Sr4SnTe5 (I4) by r2SCAN+rVV10 → unit-cell volume 726.6 Å³, number of formula units Z 2, volume per atom 36.33 Å³
CsTl2NbTe3Se (Cm) by DFT-PBEsol → unit cell volume 576.3 Å³, number of atoms in the cell 16, volume per atom 36.02 Å³
Sr2NiZrO6 (Fm-3m) by r2SCAN+U → unit cell volume 482.8 Å³, number of formula units Z 4
α-lithium boronitride by DFT-HSE06 → volume of the unit cell (Z = 2) 110.5 Å³